First-principles data

Within r2SCAN+SOC, electrons in CuHg2BSe4 [I-4] (remark: The undoped crystal's own electrons and holes change the coefficient by 10 μV/K or more up to 10¹⁸ per cm³ at 300 K, up to 10¹⁸ at 600 K and up to 10¹⁹ at 900 K, and the second set's often at heavier doping and lower temperature too. Those values hang on the gap, and on giving electrons and holes the same relaxation time. r2SCAN usually makes a gap too narrow) is found to have a (PF/τ)_max (300 K) of 2.4 ×10¹⁰ W/(m K² s), a (PF/τ)_max (600 K) of 11 ×10¹⁰ W/(m K² s) and a (PF/τ)_max (900 K) of 23 ×10¹⁰ W/(m K² s).